Calculations on Ge3SiO8 (space group P2/m) (+1.6% biaxial strain in the (010) plane) with PW91 yield a computed Eg of 1.71 eV.